First-principles data

xenotime-type lutetium arsenate; PBEsol; cell volume (Z = 4): 304.0 Å³
Mg2AgAlS4 (space group I-42m); PBEsol; cell volume (16 atoms): 345.8 Å³